Q: What does HSEsol+SOC give for CaYPt2 (space group P4/mmm)?
A: The cell volume V is 82.47 Å³, the number of formula units Z is 1 and the volume per atom is 20.62 Å³.

Q: What does MACE-MPA-0 (machine-learned potential) give for Hf5VC4 (space group P-3m1)?
A: The cell volume V (10 atoms) is 144.8 Å³.

Q: What does PW91 give for CuGaO₂ (copper gallium oxide) (space group R3m)?
A: The cell volume V (hexagonal axes, 12 atoms) is 150.8 Å³.

Task: estimate the PBEsol result for In₄P₃Bi (space group I-42m).
Answer: cell volume V 449.0 Å³ and number of atoms in the cell 16

Task: estimate the LDA+SOC result for B2 InPd.
Answer: cell volume V (Z = 1) 33.17 Å³ and volume per atom 16.58 Å³

Task: estimate the HSE06 result for Ba2YO3F (space group P4/nmm).
Answer: cell volume V 259.9 Å³, number of formula units Z 2 and volume per atom 18.57 Å³

Task: estimate the HSE06 result for Cu2SiTe3 (space group Cc).
Answer: cell volume V 631.2 Å³, number of formula units Z 4 and volume per atom 26.30 Å³

Task: estimate the r²SCAN result for Pt₃Hf₃Sb₄ (space group I-43d).
Answer: cell volume V 829.2 Å³ and number of formula units Z 4

Task: estimate the PET-OMat-S+D3(BJ) (machine-learned potential) result for Se₃Te₂ (space group Cc) (remark: doubtful: it relaxed to a cell whose proportions differ from the given one's by over 8%).
Answer: cell volume V (Z = 4) 659.6 Å³ and volume per atom 32.98 Å³

Q: What does r2SCAN+rVV10 give for tetragonal chalcocite (copper(I) sulfide)?
A: The cell volume V (Z = 4) is 172.2 Å³ and the volume per atom is 14.35 Å³.

Task: estimate the r2SCAN+rVV10 result for Cu₂B₃N₃I₂ (space group P321).
Answer: cell volume V 171.2 Å³ and number of atoms in the cell 10

Q: What does PBEsol give for SrHfO3 (space group P4mm)?
A: The cell volume V is 69.83 Å³, the number of formula units Z is 1 and the volume per atom is 13.97 Å³.

Task: estimate the HISS result for Pt3GeS4 (space group Pmm2) (remark: doubtful: it relaxed to a cell whose proportions differ from the given one's by over 8%).
Answer: cell volume V (Z = 1) 148.4 Å³

Task: estimate the r²SCAN result for Ru₂B₃ (space group P6₃/mmc).
Answer: cell volume V (Z = 2) 93.50 Å³

Task: estimate the PBEsol result for Si₂GeSn (space group R3m).
Answer: cell volume V (hexagonal axes) 291.9 Å³, number of formula units Z 3 and volume per atom 24.33 Å³

Task: estimate the SevenNet-l3i5 (machine-learned potential) result for FeAl (space group Pm-3m).
Answer: cell volume V (Z = 1) 23.66 Å³

Q: What does r²SCAN give for MnFe3Si8 (space group P4/mmm)?
A: The cell volume V (12 atoms) is 148.6 Å³.

Task: estimate the r²SCAN result for CuLi₃ (space group P6₃/mmc).
Answer: cell volume V 122.2 Å³ and number of atoms in the cell 8

Q: What does r²SCAN give for Zr₇Te₁₂ (space group P3m1)?
A: The cell volume V (Z = 3) is 1732 Å³.

Q: What does r²SCAN give for KBiS₂ (potassium bismuth sulfide) (space group P-3m1)?
A: The cell volume V (4 atoms) is 110.3 Å³ and the volume per atom is 27.57 Å³.

Q: What does PBEsol give for CdPb₄S₅ (space group Immm)?
A: The cell volume V (20 atoms) is 490.1 Å³.

Q: What does r²SCAN give for In₂Ni₉Eu (space group P4/mbm)?
A: The cell volume V is 326.9 Å³ and the number of formula units Z is 2.

Task: estimate the r2SCAN+D3(BJ) result for B₂AsP (space group Cm).
Answer: cell volume V 199.7 Å³ and number of formula units Z 4

Q: What does r²SCAN give for TiSiO₄ (titanium orthosilicate) (space group F-43m)?
A: The cell volume V is 492.5 Å³ and the number of formula units Z is 4.

Q: What does r²SCAN give for AuNb₃Ta₆ (space group P2₁/m)?
A: The cell volume V (20 atoms) is 357.6 Å³.

Task: estimate the PBEsol result for Ti3Ag3Au (space group Amm2).
Answer: cell volume V (28 atoms) 459.7 Å³

Q: What does PET-OMat-S (machine-learned potential) give for In₂AuNi₂Sn (space group Cmmm)?
A: The cell volume V (12 atoms) is 231.5 Å³ and the volume per atom is 19.30 Å³.

Q: What does PBEsol give for GaBP₂ (space group R3m)?
A: The cell volume V (hexagonal axes, Z = 3) is 190.8 Å³.

Task: estimate the PBE result for LuRb₂Br₄Cl (space group P4/mmm).
Answer: cell volume V (8 atoms) 325.0 Å³ and volume per atom 40.63 Å³

Task: estimate the PBE result for Be₂FeP₂ (space group P-3m1).
Answer: cell volume V 56.25 Å³ and number of formula units Z 1

Task: estimate the r²SCAN result for Sn₃MgS₂Se₂ (space group R-3m).
Answer: cell volume V (hexagonal axes) 583.2 Å³ and number of atoms in the cell 24

Q: What does r²SCAN give for Eu₃CeO₆ (space group R-3)?
A: The cell volume V (hexagonal axes) is 993.6 Å³ and the number of atoms in the cell is 60.